Calculated properties

[GGA-PBEsol] GaScAg₂SSe₃ (space group P1, No. 1): lowest optical phonon at the zone centre (negative if imaginary) = 19.93 cm⁻¹, mean electronic relative permittivity = 8.082, long-wavelength refractive index (mean over directions) = 2.843
[r2SCAN meta-GGA] ordered BaMgSn₀.₅Si₀.₅ (space group P4mm, No. 99): field gradient Vzz (Si) = 0.46 ×10²¹ V/m², field gradient's asymmetry (Si) = 0.00
[r2SCAN meta-GGA] Ti₄GeC₂Sb (space group P-6m2, No. 187) (remark: metallic, and in good metals electrons carry most of the heat): electronic thermal conductivity by Wiedemann Franz at 300 K = 31 W/(m K), bulk over shear modulus = 1.70, longitudinal sound speed = 6.77 km/s, transverse sound speed = 3.89 km/s, mean sound speed = 4.32 km/s, Debye temperature = 532 K, minimum lattice thermal conductivity = 1.4 W/(m K)
[r²SCAN with HSE06 band edges] AlTaO4 (space group Pbcn), Ti on Ta's site, in the growth that favours it most (remark: further charges may be stable): formation energy with Fermi level at valence band top (charge +1) = 2.18 eV, formation energy with Fermi level at valence band top (charge 0) = 1.79 eV, formation energy with Fermi level at valence band top (charge -1) = 2.87 eV, formation energy with Fermi level at valence band top (charge -2) = 7.45 eV